Compound  Space group  Method  Result
CsRuPt3P2  P4/nmm  PBEsol  lowest plasma frequency of any direction 0.40 eV; highest plasma frequency of any direction 3.81 eV; root-mean-square Fermi velocity 4.43 10⁵ m/s; resistivity times mean free path 24.5 10⁻¹⁶ Ω m²; resistivity times mean free path, along the best axis 16.4 10⁻¹⁶ Ω m²; spin polarisation of the current, negative for the minority spin 0.0 %
Zr3Mo3Si2P  P-62m  PBE  lowest plasma frequency of any direction 2.09 eV; highest plasma frequency of any direction 3.71 eV; root-mean-square Fermi velocity 2.24 10⁵ m/s; resistivity times mean free path 15.4 10⁻¹⁶ Ω m²; resistivity times mean free path, along the best axis 8.5 10⁻¹⁶ Ω m²; resistivity times mean free path, along the worst axis 25.9 10⁻¹⁶ Ω m²
tetragonal LaBeSiH  P4/nmm  r2SCAN  lowest plasma frequency of any direction 2.40 eV; highest plasma frequency of any direction 2.64 eV; root-mean-square Fermi velocity 4.83 10⁵ m/s; resistivity times mean free path 39.2 10⁻¹⁶ Ω m²; resistivity times mean free path, along the best axis 35.3 10⁻¹⁶ Ω m²; resistivity times mean free path, along the worst axis 50.6 10⁻¹⁶ Ω m²
half-Heusler MgNiSb  -  r2SCAN  lowest plasma frequency of any direction 5.92 eV; highest plasma frequency of any direction 5.92 eV; root-mean-square Fermi velocity 7.22 10⁵ m/s; resistivity times mean free path 10.4 10⁻¹⁶ Ω m²; resistivity times mean free path, along the best axis 10.4 10⁻¹⁶ Ω m²; resistivity times mean free path, along the worst axis 10.4 10⁻¹⁶ Ω m²
B1 zirconium mononitride  -  r2SCAN  lowest plasma frequency of any direction 8.93 eV; highest plasma frequency of any direction 8.93 eV; root-mean-square Fermi velocity 10.59 10⁵ m/s; resistivity times mean free path 6.7 10⁻¹⁶ Ω m²; resistivity times mean free path, along the best axis 6.7 10⁻¹⁶ Ω m²; resistivity times mean free path, along the worst axis 6.7 10⁻¹⁶ Ω m²
CsPd5SbS2  P4/mmm  PBEsol  lowest plasma frequency of any direction 0.81 eV; highest plasma frequency of any direction 4.17 eV; root-mean-square Fermi velocity 4.94 10⁵ m/s; resistivity times mean free path 21.4 10⁻¹⁶ Ω m²; resistivity times mean free path, along the best axis 14.6 10⁻¹⁶ Ω m²; resistivity times mean free path, along the worst axis 285.5 10⁻¹⁶ Ω m²
hexagonal LuCo3B2  P6/mmm  PBEsol  lowest plasma frequency of any direction 2.19 eV; highest plasma frequency of any direction 7.09 eV; root-mean-square Fermi velocity 4.12 10⁵ m/s; resistivity times mean free path 11.0 10⁻¹⁶ Ω m²; resistivity times mean free path, along the best axis 4.7 10⁻¹⁶ Ω m²; resistivity times mean free path, along the worst axis 35.1 10⁻¹⁶ Ω m²
orthorhombic KPt4P2  Cmmm  r2SCAN  lowest plasma frequency of any direction 1.79 eV; highest plasma frequency of any direction 3.75 eV; root-mean-square Fermi velocity 5.33 10⁵ m/s; resistivity times mean free path 27.3 10⁻¹⁶ Ω m²; resistivity times mean free path, along the best axis 19.9 10⁻¹⁶ Ω m²; resistivity times mean free path, along the worst axis 68.7 10⁻¹⁶ Ω m²
ThTc2Al3  P6/mmm  PBE  lowest plasma frequency of any direction 3.69 eV; highest plasma frequency of any direction 6.57 eV; root-mean-square Fermi velocity 4.75 10⁵ m/s; resistivity times mean free path 10.7 10⁻¹⁶ Ω m²; resistivity times mean free path, along the best axis 6.3 10⁻¹⁶ Ω m²; resistivity times mean free path, along the worst axis 16.5 10⁻¹⁶ Ω m²
orthorhombic YPdIn2  Cmcm  r2SCAN  lowest plasma frequency of any direction 2.89 eV; highest plasma frequency of any direction 4.33 eV; root-mean-square Fermi velocity 5.41 10⁵ m/s; resistivity times mean free path 21.1 10⁻¹⁶ Ω m²; resistivity times mean free path, along the best axis 15.4 10⁻¹⁶ Ω m²; resistivity times mean free path, along the worst axis 31.3 10⁻¹⁶ Ω m²
tetragonal dihafnium silicide  I4/mcm  r2SCAN  lowest plasma frequency of any direction 2.79 eV; highest plasma frequency of any direction 4.64 eV; root-mean-square Fermi velocity 4.73 10⁵ m/s; resistivity times mean free path 20.7 10⁻¹⁶ Ω m²; resistivity times mean free path, along the best axis 12.3 10⁻¹⁶ Ω m²; resistivity times mean free path, along the worst axis 31.5 10⁻¹⁶ Ω m²
orthorhombic WPt  Pmma  r2SCAN  lowest plasma frequency of any direction 3.13 eV; highest plasma frequency of any direction 6.56 eV; root-mean-square Fermi velocity 5.11 10⁵ m/s; resistivity times mean free path 10.6 10⁻¹⁶ Ω m²; resistivity times mean free path, along the best axis 7.6 10⁻¹⁶ Ω m²; resistivity times mean free path, along the worst axis 23.4 10⁻¹⁶ Ω m²
hexagonal Zr2AsTe  P63/mmc  r2SCAN  lowest plasma frequency of any direction 2.61 eV; highest plasma frequency of any direction 4.29 eV; root-mean-square Fermi velocity 5.51 10⁵ m/s; resistivity times mean free path 19.0 10⁻¹⁶ Ω m²; resistivity times mean free path, along the best axis 15.2 10⁻¹⁶ Ω m²; resistivity times mean free path, along the worst axis 37.5 10⁻¹⁶ Ω m²
hexagonal NbCrGe  P-62m  PBE  lowest plasma frequency of any direction 1.46 eV; highest plasma frequency of any direction 2.25 eV; root-mean-square Fermi velocity 1.75 10⁵ m/s; resistivity times mean free path 30.0 10⁻¹⁶ Ω m²; resistivity times mean free path, along the best axis 18.4 10⁻¹⁶ Ω m²; resistivity times mean free path, along the worst axis 44.0 10⁻¹⁶ Ω m²
monoclinic NaNi2O4  C2/m  r2SCAN  lowest plasma frequency of any direction 0.58 eV; highest plasma frequency of any direction 2.93 eV; root-mean-square Fermi velocity 1.69 10⁵ m/s; resistivity times mean free path 26.8 10⁻¹⁶ Ω m²; resistivity times mean free path, along the best axis 11.9 10⁻¹⁶ Ω m²; resistivity times mean free path, along the worst axis 173.9 10⁻¹⁶ Ω m²
tetragonal PbY2O2  I4/mmm  r2SCAN  lowest plasma frequency of any direction 0.55 eV; highest plasma frequency of any direction 6.04 eV; root-mean-square Fermi velocity 9.30 10⁵ m/s; resistivity times mean free path 21.8 10⁻¹⁶ Ω m²; resistivity times mean free path, along the best axis 14.7 10⁻¹⁶ Ω m²; resistivity times mean free path, along the worst axis 642.7 10⁻¹⁶ Ω m²